DFT results

Calculations on SrAu3Ni2 (space group No. 191) with PBEsol+DMFT yield an electronic heat capacity coefficient of 24.018 mJ/(mol K²).